DFT results

| Compound | Space group | Case | Method | Remark | Result |
|---|---|---|---|---|---|
| MgIrRuMnC | Pmmm | - | OFR2 | not the ground state | mean density of states in a window of roughly ±0.2 eV centred on EF 0.572 states/eV per atom; DOS spin polarization near EF 22.22 %; largest local spin magnetic moment μ_spin 3.084 μ_B |
| Zr6ON2 | P-31m | (10-10) surface | r²SCAN | - | surface energy per unit area 1.85 J m⁻² |
| NpSeBr9 | P21/m | neptunium-237 Mössbauer spectra | r2SCAN+rVV10 | - | isomer shift (IS) at the Np site relative to NpAl2 -20 mm/s |
| NaSeO2 | P2/c | - | r2SCAN+rVV10 shifted to the HSE06 gap | - | theoretical energy difference ΔE (absorption onset minus band gap) 0.00 eV; E_onset (direct absorption, α = 10/μm) 2.75 eV; direct-transition absorption coefficient α(589 nm) 0.00 per μm; ideal solar conversion efficiency of a 0.5 micron thick PV cell without phonon-assisted absorption 9.0 % |